Simulation summary

Ag3Bi7S12 (space group C2/m); r2SCAN meta-GGA; C44 6.8 GPa; C55 19.5 GPa; C66 22.5 GPa; C15 -10.4 GPa; C25 -5.9 GPa; C35 -14.1 GPa
Al3Te3I (space group Pnma), T = 300 K; r2SCAN+rVV10; median phonon mean free path for heat conduction 22 nm; median v_g of heat-carrying phonons 1.3 km s⁻¹; median phonon lifetime (heat-carrying modes) 15 ps
Ba3Sn2N2 (space group P2_1/m); r2SCAN+rVV10; calculated band gap E_g 0.0 eV
Na2AsS3 (space group C2/m); r2SCAN meta-GGA; hole effective mass along the b axis 0.82 m_e; m*_h (16° off [101]) 3.6 m_e; m*_h (9° off [10−1]) 7.1 m_e